First-principles data

Compound & Space group & System & Theory & Defect formation energy at mid-gap [eV] \\
\hline
Cd$_2$(SO$_4$)(OH)$_2$ & C2/c, no. 15 & Cd vacancy, in the growth that favours it most & r2SCAN with HSE06 band edges & 3.05 \\